Calculations on Mg2CdZnSe4 [I-42m, #121] with PET-OMAD-S+D3(BJ) (machine-learned potential) yield a lowest optical phonon at the zone centre (negative if imaginary) of 48.33 cm⁻¹, a mean lattice thermal conductivity at 300 K of 4.403 W/(m K), a lattice thermal conductivity across the c axis at 300 K of 4.744 W/(m K), a lattice thermal conductivity along the c axis at 300 K of 3.721 W/(m K) and a mean lattice thermal conductivity at 300 K with a single isotope of each element of 4.506 W/(m K).

Calculations on Zr6NbZn [Fmmm, #69] with r2SCAN yield a plasma frequency of 3.62 eV, a rms Fermi velocity of 3.14 ×10⁵ m/s, a resistivity times mean free path of 12.6 ×10⁻¹⁶ Ω m², a lowest plasma frequency of 2.95 eV, a highest plasma frequency of 4.29 eV and a resistivity times mean free path along best axis of 9.24 ×10⁻¹⁶ Ω m².

Calculations on NbS on Ge(111) with r2SCAN yield an interface energy of -0.46 J/m².

Calculations on Ti on Al's site in Ru3Al2Si3 [P-1] (site 2i at 0.42 0.67 0.06, in the growth that favours it most) with r2SCAN with HSE06 band edges (remark: further charges may be stable) yield a formation energy with Fermi level in mid gap of 1.20 eV.